Formula	Symmetry	System	Functional	Result
tetragonal BeAl₂SiN₄	I4̄2m	-	PBEsol, with HSE06's band energies	percentage of n-type resistivity due to acoustic-phonon scattering, rounded to the nearest 5% 15 %; electron momentum relaxation time 180 fs; best-axis electron mobility from a full-matrix-element calculation 940 cm2/V·s; magnitude of the Seebeck coefficient at an electron concentration of 10¹⁸ cm⁻³ in that model 320 μV/K; HSE06 electron DOS effective mass 0.37 m0; electron mobility perpendicular to the c axis in a tetragonal, trigonal or hexagonal crystal 940 cm2/V·s
PtS2	R-3m	-	PBEsol, with HSE06's band energies	percentage of n-type resistivity due to acoustic-phonon scattering, rounded to the nearest 5% 35 %; electron momentum relaxation time 49 fs; best-axis electron mobility from a full-matrix-element calculation 180 cm2/V·s; magnitude of the Seebeck coefficient at an electron concentration of 10¹⁸ cm⁻³ in that model 510 μV/K; HSE06 electron DOS effective mass 1.90 m0; electron mobility μ_e parallel to the basal plane 180 cm2/V·s
rhombohedral indium(II) sulfide (InS)	R3m	carriers: electrons	PBEsol, with HSE06's band energies	percentage of n-type resistivity due to acoustic-phonon scattering, rounded to the nearest 5% 5 %; HSE06 electron DOS effective mass 0.18 m0